Simulation summary

DFT-r2SCAN predicts that RhIn (space group P63/mmc) has a unit cell volume of 76.08 Å³ and a number of formula units Z of 2.